First-principles data

According to r2SCAN, ZnMn2O3 in P-3m1 has a unit cell volume (6 atoms) of 62.52 Å³.
According to LDA, NaYbS2 in R-3m has a unit cell volume (hexagonal axes) of 246.2 Å³ and a number of formula units Z of 3.
At the PET-OMat-S (machine-learned potential) level, Ag5Cu4 in I4/mmm shows a unit cell volume (Z = 2) of 272.7 Å³.
According to PBEsol, RaPdF6 in R-3m has a unit cell volume (hexagonal axes, Z = 3) of 361.9 Å³.
According to r2SCAN, ScAgSe2 in P3m1 has a unit cell volume of 95.45 Å³ and a number of atoms in the cell of 4.
At the PBE level, LiB6S3 in R-3 shows a unit cell volume (hexagonal axes, 60 atoms) of 700.2 Å³.
At the PBEsol level, In2PBr in Pmn21 shows a unit cell volume (Z = 2) of 212.2 Å³.
At the PBEsol level, Hg2Zn4Se5Te in P3m1 shows a unit cell volume (12 atoms) of 304.3 Å³ and a volume per atom of 25.36 Å³.
According to r2SCAN, Y2BiGaO6 in Cmc21 has a unit cell volume (Z = 4) of 556.4 Å³ and a volume per atom of 13.91 Å³.
According to PBEsol+D3, Rb2SrF2I2 in I4/mmm has a unit cell volume of 421.7 Å³ and a number of atoms in the cell of 14.
According to OFR2, Fe7Al in Fm-3m has a unit cell volume of 372.9 Å³ and a number of formula units Z of 4.
At the SG4 level, BaSbAs2 in C2/m shows a unit cell volume of 450.5 Å³ and a number of formula units Z of 4.